Simulation summary

| Compound | Space group | System | Method | Remark | Result |
|---|---|---|---|---|---|
| SrSi7N10 | Pc | mobile electrons | HSE06 + spin-orbit coupling | - | S (900 K, doping 1e+18 cm⁻³) -548 μV/K; S (900 K, doping 1e+19 cm⁻³) -352 μV/K; S (900 K, doping 1e+20 cm⁻³) -172 μV/K; S (900 K, doping 1e+21 cm⁻³) -70 μV/K |
| strontium monofluorophosphate (SrPO3F) | P21/c | mobile electrons | r2SCAN + spin-orbit coupling | - | S (900 K, doping 1e+18 cm⁻³) -545 μV/K; S (900 K, doping 1e+19 cm⁻³) -348 μV/K; S (900 K, doping 1e+20 cm⁻³) -164 μV/K |
| K2NaBP2 | C2/m | holes | r2SCAN + spin-orbit coupling | - | S (900 K, doping 1e+18 cm⁻³) 733 μV/K; S (900 K, doping 1e+19 cm⁻³) 535 μV/K; S (900 K, doping 1e+20 cm⁻³) 337 μV/K; S (900 K, doping 1e+21 cm⁻³) 145 μV/K |
| YCuSeS | P3m1 | holes | r2SCAN + spin-orbit coupling | - | S (900 K, doping 1e+18 cm⁻³) 697 μV/K; S (900 K, doping 1e+19 cm⁻³) 502 μV/K; S (900 K, doping 1e+20 cm⁻³) 310 μV/K; S (900 K, doping 1e+21 cm⁻³) 147 μV/K |
| TlSn2Br5 | I4/mcm | electrons | HSE06 + spin-orbit coupling | - | S (900 K, doping 1e+18 cm⁻³) -638 μV/K; S (900 K, doping 1e+19 cm⁻³) -440 μV/K; S (900 K, doping 1e+20 cm⁻³) -250 μV/K; S (900 K, doping 1e+21 cm⁻³) -105 μV/K |
| SmSF | P4/nmm | holes | r2SCAN + spin-orbit coupling | - | S (900 K, doping 1e+18 cm⁻³) 711 μV/K; S (900 K, doping 1e+19 cm⁻³) 514 μV/K; S (900 K, doping 1e+20 cm⁻³) 322 μV/K; S (900 K, doping 1e+21 cm⁻³) 164 μV/K |
| Ba2SrO3 | Immm | holes | HSE06 + spin-orbit coupling | - | S (900 K, doping 1e+18 cm⁻³) 796 μV/K; S (900 K, doping 1e+19 cm⁻³) 598 μV/K; S (900 K, doping 1e+20 cm⁻³) 400 μV/K; S (900 K, doping 1e+21 cm⁻³) 204 μV/K |
| CaLa2Ta2N6 | I4/mmm | holes | HSE06 + spin-orbit coupling | - | S (900 K, doping 1e+18 cm⁻³) 68 μV/K; S (900 K, doping 1e+19 cm⁻³) 412 μV/K; S (900 K, doping 1e+20 cm⁻³) 236 μV/K; S (900 K, doping 1e+21 cm⁻³) 88 μV/K |
| Ca3La4O9 | R3 | holes | r2SCAN + spin-orbit coupling | - | S (900 K, doping 1e+18 cm⁻³) 804 μV/K; S (900 K, doping 1e+19 cm⁻³) 606 μV/K; S (900 K, doping 1e+20 cm⁻³) 408 μV/K; S (900 K, doping 1e+21 cm⁻³) 210 μV/K |
| CuGa2AsSe2 | I-4m2 | holes | HSE06 + spin-orbit coupling | - | S (900 K, doping 1e+18 cm⁻³) 578 μV/K; S (900 K, doping 1e+19 cm⁻³) 470 μV/K; S (900 K, doping 1e+20 cm⁻³) 282 μV/K; S (900 K, doping 1e+21 cm⁻³) 126 μV/K |
| Ba2NdBiO6 | C2/m | holes | r2SCAN + spin-orbit coupling | - | S (900 K, doping 1e+18 cm⁻³) 891 μV/K; S (900 K, doping 1e+19 cm⁻³) 693 μV/K; S (900 K, doping 1e+20 cm⁻³) 495 μV/K; S (900 K, doping 1e+21 cm⁻³) 299 μV/K |
| tetragonal CsAuI3 perovskite | - | holes | HSE06 + spin-orbit coupling | - | S (900 K, doping 1e+18 cm⁻³) 137 μV/K; S (900 K, doping 1e+19 cm⁻³) 410 μV/K; S (900 K, doping 1e+20 cm⁻³) 246 μV/K; S (900 K, doping 1e+21 cm⁻³) 81 μV/K |
| MgAu2O4 | I41/a | mobile electrons | HSE06 + spin-orbit coupling | - | S (900 K, doping 1e+18 cm⁻³) -794 μV/K; S (900 K, doping 1e+19 cm⁻³) -596 μV/K; S (900 K, doping 1e+20 cm⁻³) -398 μV/K; S (900 K, doping 1e+21 cm⁻³) -202 μV/K |
| Mg5SeS4 | I4/mmm | holes | r2SCAN + spin-orbit coupling | - | S (900 K, doping 1e+18 cm⁻³) 771 μV/K; S (900 K, doping 1e+19 cm⁻³) 573 μV/K; S (900 K, doping 1e+20 cm⁻³) 377 μV/K; S (900 K, doping 1e+21 cm⁻³) 196 μV/K |
| NaBC6H3F5 | P21 | mobile electrons | HSE06 + spin-orbit coupling | - | S (900 K, doping 1e+18 cm⁻³) -583 μV/K; S (900 K, doping 1e+19 cm⁻³) -386 μV/K; S (900 K, doping 1e+20 cm⁻³) -196 μV/K; S (900 K, doping 1e+21 cm⁻³) -56 μV/K |
| Ca4Se3S | P4/mmm | mobile electrons | r2SCAN + spin-orbit coupling | - | S (900 K, doping 1e+18 cm⁻³) -640 μV/K; S (900 K, doping 1e+19 cm⁻³) -442 μV/K; S (900 K, doping 1e+20 cm⁻³) -249 μV/K; S (900 K, doping 1e+21 cm⁻³) -92 μV/K |
| Ba3SnO5 | I4/mcm | holes | r2SCAN + spin-orbit coupling | - | S (900 K, doping 1e+18 cm⁻³) 823 μV/K; S (900 K, doping 1e+19 cm⁻³) 625 μV/K; S (900 K, doping 1e+20 cm⁻³) 426 μV/K; S (900 K, doping 1e+21 cm⁻³) 224 μV/K |
| Ag2Sc2TiS6 | P-31m | electrons | r2SCAN + spin-orbit coupling | The undoped crystal's own electrons and holes change the coefficient by 10 μV/K or more up to 10¹⁸ per cm³ at 600 K and up to 10¹⁹ at 900 K, and the second set's often at heavier doping and lower temperature too. Those values, of which some even have their sign reversed, hang on the gap, and on giving electrons and holes the same relaxation time. r2SCAN usually makes a gap too narrow. HSE06 gives these bands a gap of 1.23 eV | S (900 K, doping 1e+18 cm⁻³) 189 μV/K; S (900 K, doping 1e+19 cm⁻³) -213 μV/K; S (900 K, doping 1e+20 cm⁻³) -328 μV/K; S (900 K, doping 1e+21 cm⁻³) -153 μV/K |
| AgSeF5 | Cc | electrons | HSE06 + spin-orbit coupling | - | S (900 K, doping 1e+18 cm⁻³) -734 μV/K; S (900 K, doping 1e+19 cm⁻³) -536 μV/K; S (900 K, doping 1e+20 cm⁻³) -339 μV/K; S (900 K, doping 1e+21 cm⁻³) -152 μV/K |
| BaBiO(AsO4) | P-1 | holes | r2SCAN + spin-orbit coupling | - | S (900 K, doping 1e+18 cm⁻³) 760 μV/K; S (900 K, doping 1e+19 cm⁻³) 562 μV/K; S (900 K, doping 1e+20 cm⁻³) 364 μV/K; S (900 K, doping 1e+21 cm⁻³) 168 μV/K |
| Ba3CrO6 | Cmc21 | holes | r2SCAN + spin-orbit coupling | The undoped crystal's own electrons and holes change the coefficient by 10 μV/K or more up to 10¹⁸ per cm³ at 600 K and up to 10¹⁹ at 900 K, and the second set's often at heavier doping and lower temperature too. Those values hang on the gap, and on giving electrons and holes the same relaxation time. r2SCAN usually makes a gap too narrow. HSE06 gives these bands a gap of 1.86 eV | S (900 K, doping 1e+18 cm⁻³) 498 μV/K; S (900 K, doping 1e+19 cm⁻³) 495 μV/K; S (900 K, doping 1e+20 cm⁻³) 347 μV/K; S (900 K, doping 1e+21 cm⁻³) 145 μV/K |
| La2CuSbS5 | Ima2 | holes | HSE06 + spin-orbit coupling | - | S (900 K, doping 1e+18 cm⁻³) 778 μV/K; S (900 K, doping 1e+19 cm⁻³) 580 μV/K; S (900 K, doping 1e+20 cm⁻³) 382 μV/K; S (900 K, doping 1e+21 cm⁻³) 187 μV/K |
| BaYAgTeSe2 | Cmcm | holes | r2SCAN + spin-orbit coupling | - | S (900 K, doping 1e+18 cm⁻³) 601 μV/K; S (900 K, doping 1e+19 cm⁻³) 409 μV/K; S (900 K, doping 1e+20 cm⁻³) 221 μV/K; S (900 K, doping 1e+21 cm⁻³) 77 μV/K |
| SrAlH5 | Pbcm | mobile electrons | r2SCAN + spin-orbit coupling | - | S (900 K, doping 1e+18 cm⁻³) -611 μV/K; S (900 K, doping 1e+19 cm⁻³) -413 μV/K; S (900 K, doping 1e+20 cm⁻³) -223 μV/K; S (900 K, doping 1e+21 cm⁻³) -78 μV/K |
| Mg3Ga2S6 | R3 | mobile electrons | r2SCAN + spin-orbit coupling | - | S (900 K, doping 1e+18 cm⁻³) -518 μV/K; S (900 K, doping 1e+19 cm⁻³) -322 μV/K; S (900 K, doping 1e+20 cm⁻³) -146 μV/K |
| double perovskite La2MgSnO6 | - | holes | r2SCAN + spin-orbit coupling | - | S (900 K, doping 1e+18 cm⁻³) 820 μV/K; S (900 K, doping 1e+19 cm⁻³) 622 μV/K; S (900 K, doping 1e+20 cm⁻³) 425 μV/K; S (900 K, doping 1e+21 cm⁻³) 238 μV/K |
| SnSb2Te4 | R-3m | mobile electrons | r2SCAN + spin-orbit coupling | The undoped crystal's own electrons and holes change the coefficient by 10 μV/K or more up to 10¹⁸ per cm³ at 300 K, up to 10¹⁹ at 600 K and up to 10²⁰ at 900 K, and the second set's often at heavier doping and lower temperature too. Those values, of which some even have their sign reversed, hang on the gap, and on giving electrons and holes the same relaxation time. r2SCAN usually makes a gap too narrow. HSE06 gives these bands a gap of 0.12 eV | S (900 K, doping 1e+18 cm⁻³) 81 μV/K; S (900 K, doping 1e+20 cm⁻³) -172 μV/K; S (900 K, doping 1e+21 cm⁻³) -140 μV/K |
| NH4VO2(SO4)·3H2O | P21 | mobile electrons | HSE06 + spin-orbit coupling | The electrons are so heavy that they may hop rather than move in bands, which the calculation assumes | S (900 K, doping 1e+18 cm⁻³) -800 μV/K; S (900 K, doping 1e+19 cm⁻³) -602 μV/K; S (900 K, doping 1e+20 cm⁻³) -403 μV/K; S (900 K, doping 1e+21 cm⁻³) -199 μV/K |
| CdZnSeS | P3m1 | mobile electrons | HSE06 + spin-orbit coupling | - | S (900 K, doping 1e+18 cm⁻³) -400 μV/K; S (900 K, doping 1e+19 cm⁻³) -211 μV/K; S (900 K, doping 1e+20 cm⁻³) -73 μV/K |
| SrMgB2O5 | P21/c | mobile electrons | r2SCAN + spin-orbit coupling | - | S (900 K, doping 1e+18 cm⁻³) -548 μV/K; S (900 K, doping 1e+19 cm⁻³) -352 μV/K; S (900 K, doping 1e+20 cm⁻³) -167 μV/K |
| Ba4O3 | P-43m | mobile electrons | HSE06 + spin-orbit coupling | - | S (900 K, doping 1e+18 cm⁻³) -77 μV/K; S (900 K, doping 1e+19 cm⁻³) -162 μV/K; S (900 K, doping 1e+20 cm⁻³) -267 μV/K; S (900 K, doping 1e+21 cm⁻³) -100 μV/K |
| Li3Ba2NbN4 | C2/c | mobile electrons | HSE06 + spin-orbit coupling | - | S (900 K, doping 1e+18 cm⁻³) -773 μV/K; S (900 K, doping 1e+19 cm⁻³) -575 μV/K; S (900 K, doping 1e+20 cm⁻³) -376 μV/K; S (900 K, doping 1e+21 cm⁻³) -179 μV/K |